First-principles data

InGa$_5$AsSb$_5$ (P3m1, no. 156)
functional: GGA-PBEsol
unit-cell volume (12 atoms): 342.7 Å³

HfScCu (I4mm, no. 107)
functional: PET-MAD-S 1.6 (machine-learned potential)
unit-cell volume (6 atoms): 113.3 Å³

VP$_2$O$_7$ (P2$_1$/m, no. 11)
functional: GGA-PBE
unit-cell volume (20 atoms): 208.6 Å³

Lu2CoZrO6 (Fm-3m)
functional: GGA-PBE
remark: doubtful
unit-cell volume: 479.9 Å³
number of formula units Z: 4

AlGaMgO$_4$ (R3m, no. 160)
functional: LDA
unit-cell volume (hexagonal axes): 213.7 Å³
number of atoms in the cell: 21

Y$_3$Pd (Cmcm, no. 63)
functional: r²SCAN
unit-cell volume: 449.3 Å³
number of formula units Z: 4

SiGeO4 (P21)
functional: GGA-PBEsol
unit-cell volume: 187.0 Å³
number of atoms in the cell: 12

W$_2$C (tungsten hemicarbide) (Pnnm, no. 58)
functional: r2SCAN+SOC
unit-cell volume (6 atoms): 74.53 Å³

NaMgAs (P4/nmm)
functional: revPBE
unit-cell volume: 146.1 Å³
number of formula units Z: 2

PaN (P63/mmc)
functional: r²SCAN
unit-cell volume (4 atoms): 61.33 Å³

ReCrB$_2$ (Amm2, no. 38)
functional: GGA-PBEsol
unit-cell volume (8 atoms): 72.32 Å³

YRhAuAg (Pmmm)
functional: MACE-MPA-0 (machine-learned potential)
unit-cell volume (4 atoms): 74.19 Å³

ilmenite-type cobalt titanium trioxide
functional: r²SCAN
unit-cell volume (hexagonal axes): 306.6 Å³
number of atoms in the cell: 30

BiSb$_3$Te$_6$ (Cm, no. 8)
functional: MACE-MPA-0+D3(BJ) (machine-learned potential)
unit-cell volume (Z = 2): 643.7 Å³

Cu$_3$TaTe$_3$S (R3m, no. 160)
functional: r2SCAN+rVV10
unit-cell volume (hexagonal axes): 584.9 Å³
number of atoms in the cell: 24

BiGaN2 (R-3m)
functional: PET-MAD-S 1.6 (machine-learned potential)
unit-cell volume (hexagonal axes, 12 atoms): 153.3 Å³

CsGaTe$_2$ (C2/c, no. 15)
functional: r2SCAN+rVV10
unit-cell volume (64 atoms): 2490 Å³

Ba2AuSb (Fm-3m)
functional: r2SCAN+rVV10
unit-cell volume: 551.2 Å³
number of atoms in the cell: 16

PbCdSe2 (R-3m)
functional: r²SCAN
unit-cell volume (hexagonal axes): 311.9 Å³
number of formula units Z: 3

cubic Laves phase YPt$_2$
functional: r²SCAN
unit-cell volume (24 atoms): 447.1 Å³
volume per atom: 18.63 Å³

W$_2$Pt$_3$ (I4/mmm, no. 139)
functional: GGA-PBEsol
unit-cell volume (Z = 2): 151.0 Å³

Tb$_3$Te$_4$Br (Pnma, no. 62)
functional: r²SCAN
unit-cell volume: 1020 Å³
number of formula units Z: 4

SbB$_3$O$_6$ (C2, no. 5)
functional: r²SCAN
unit-cell volume: 221.2 Å³
number of formula units Z: 2

ZrOTe (P4/nmm, no. 129)
functional: HSE06+D3
unit-cell volume: 118.6 Å³
number of atoms in the cell: 6
volume per atom: 19.77 Å³

chalcopyrite silver selenogallate
functional: r²SCAN
unit-cell volume: 397.9 Å³
number of formula units Z: 4

full-Heusler Ni$_2$HfSn (Fm-3m, no. 225)
functional: r²SCAN
unit-cell volume (Z = 4): 240.8 Å³

Ba$_2$SrPuO$_6$ (P2$_1$/c, no. 14)
functional: r²SCAN
unit-cell volume: 343.0 Å³
number of formula units Z: 2
volume per atom: 17.15 Å³

NaNbS$_2$ (P6$_3$/mmc, no. 194)
functional: revPBE
unit-cell volume (8 atoms): 148.4 Å³
volume per atom: 18.55 Å³

SrB$_2$C$_2$ (P4/mbm, no. 127)
functional: PET-OMat-S (machine-learned potential)
unit-cell volume: 120.3 Å³
number of formula units Z: 2
volume per atom: 12.03 Å³

Cu$_2$BrI (P3m1, no. 156)
functional: GGA-PBEsol
unit-cell volume (4 atoms): 96.20 Å³

Cu$_3$SbTe$_4$ (I-42m, no. 121)
functional: BEEF-vdW
unit-cell volume (Z = 2): 472.5 Å³

Ba$_2$Sr$_2$IrS$_6$ (R32, no. 155)
functional: r²SCAN
unit-cell volume (hexagonal axes, Z = 6): 1691 Å³